DFT results

formula & space group & measured & theory & remark & result \\
\hline
FeRuRh$_{2}$ & I4/mmm & - & DFT (r2SCAN) & - & E above hull 105 meV per atom; crystal binding energy relative to isolated atoms 5.48 eV atom⁻¹; DOS(E$_{F}$) 0.93 per eV per atom; γ$_{band}$ 8.80 mJ/(mol K²); mass density 11.27 g/cm3 \\
Sr$_{2}$Pd$_{5}$Si$_{3}$ & Ibam & - & DFT (r2SCAN) & - & E above hull 41 meV per atom; crystal binding energy relative to isolated atoms 4.55 eV atom⁻¹; DOS(E$_{F}$) 0.41 per eV per atom; γ$_{band}$ 9.8 mJ/(mol K²); mass density 6.91 g/cm3 \\
Hf$_{2}$Co$_{3}$Ru & P6$_{3}$/mmc & - & DFT (r2SCAN) & - & E above hull 130 meV per atom; crystal binding energy relative to isolated atoms 5.85 eV atom⁻¹; DOS(E$_{F}$) 0.70 per eV per atom; γ$_{band}$ 9.96 mJ/(mol K²); mass density 12.3 g/cm3; DFT+SOC formation energy -0.323 eV atom⁻¹ \\
Sc$_{2}$CuZn & P4/mmm & - & DFT (r2SCAN) & - & E above hull 10 meV per atom; crystal binding energy relative to isolated atoms 3.68 eV atom⁻¹; DOS(E$_{F}$) 0.65 per eV per atom; γ$_{band}$ 6.12 mJ/(mol K²); mass density 5.13 g/cm3 \\
Y$_{3}$Ru$_{2}$Cu & P4/mmm & - & DFT (r2SCAN) & - & E above hull 7 meV per atom; crystal binding energy relative to isolated atoms 5.13 eV atom⁻¹; DOS(E$_{F}$) 0.53 per eV per atom; γ$_{band}$ 7.56 mJ/(mol K²); mass density 7.36 g/cm3 \\
TiMnPt6 & P63/mmc & - & DFT (r2SCAN) & - & E above hull 43 meV per atom; crystal binding energy relative to isolated atoms 5.95 eV atom⁻¹; DOS(E$_{F}$) 0.80 per eV per atom; γ$_{band}$ 15.12 mJ/(mol K²); mass density 17.59 g/cm3; DFT+SOC formation energy -0.683 eV atom⁻¹ \\
CaY$_{2}$Au$_{2}$ & P4/mbm & - & DFT (r2SCAN) & - & E above hull 40 meV per atom; crystal binding energy relative to isolated atoms 4.18 eV atom⁻¹; DOS(E$_{F}$) 0.97 per eV per atom; γ$_{band}$ 11.45 mJ/(mol K²); mass density 7.87 g/cm3; DFT+SOC formation energy -0.784 eV atom⁻¹ \\
Ba4PdAu & C2/c & - & r2SCAN+rVV10 & - & E above hull 28 meV per atom; crystal binding energy relative to isolated atoms 3.31 eV atom⁻¹; DOS(E$_{F}$) 0.80 per eV per atom; γ$_{band}$ 11.28 mJ/(mol K²); mass density 5.13 g/cm3; DFT+SOC formation energy -0.440 eV atom⁻¹ \\
LaCu$_{4}$Zn & F$\bar{4}$3m & - & DFT (r2SCAN) & - & E above hull 47 meV per atom; crystal binding energy relative to isolated atoms 3.65 eV atom⁻¹; DOS(E$_{F}$) 0.53 per eV per atom; γ$_{band}$ 7.44 mJ/(mol K²); mass density 8.11 g/cm3 \\
HoIr3B2 & P6/mmm & - & DFT (r2SCAN) & 4f levels left out & E above hull 3 meV per atom; DOS(E$_{F}$) 0.28 per eV per atom; γ$_{band}$ 3.90 mJ/(mol K²); mass density 15.91 g/cm3; DFT+SOC formation energy -0.752 eV atom⁻¹ \\
Mn2PdAu3 & Cmmm & - & DFT (r2SCAN) & - & E above hull 32 meV per atom; crystal binding energy relative to isolated atoms 3.80 eV atom⁻¹; DOS(E$_{F}$) 0.41 per eV per atom; γ$_{band}$ 5.82 mJ/(mol K²); mass density 13.71 g/cm3; DFT+SOC formation energy -0.340 eV atom⁻¹ \\
Mg$_{6}$GaBi & Amm2 & - & DFT (r2SCAN) & - & E above hull 130 meV per atom; crystal binding energy relative to isolated atoms 1.96 eV atom⁻¹; DOS(E$_{F}$) 0.30 per eV per atom; γ$_{band}$ 5.68 mJ/(mol K²); mass density 3.90 g/cm3; DFT+SOC formation energy -0.021 eV atom⁻¹ \\
LaNi$_{2}$Cu$_{3}$ & P6/mmm & Sommerfeld coefficient 8.58 mJ/(mol K²) (Haucke compound, polycrystal, low-temperature calorimetry) & DFT (r2SCAN) & - & E above hull 0.0 meV per atom; crystal binding energy relative to isolated atoms 4.36 eV atom⁻¹; DOS(E$_{F}$) 0.33 per eV per atom; γ$_{band}$ 4.68 mJ/(mol K²); mass density 8.43 g/cm3 \\
PdAlTe4 & C2/m & - & r2SCAN+rVV10 & - & E above hull 59 meV per atom; crystal binding energy relative to isolated atoms 3.37 eV atom⁻¹; DOS(E$_{F}$) 0.42 per eV per atom; γ$_{band}$ 6.00 mJ/(mol K²); mass density 6.90 g/cm3; DFT+SOC formation energy -0.338 eV atom⁻¹ \\
Mn$_{2}$Au$_{4}$Zn$_{3}$ & C2/m & - & DFT (r2SCAN) & - & E above hull 36 meV per atom; crystal binding energy relative to isolated atoms 2.96 eV atom⁻¹; DOS(E$_{F}$) 0.38 per eV per atom; γ$_{band}$ 8.10 mJ/(mol K²); mass density 12.71 g/cm3; DFT+SOC formation energy -0.250 eV atom⁻¹ \\
KCuMnBr$_{5}$ & C2/c & - & r2SCAN+U+rVV10 & - & E above hull 64 meV per atom; DOS(E$_{F}$) 0.08 per eV per atom; γ$_{band}$ 1.44 mJ/(mol K²); mass density 3.98 g/cm3 \\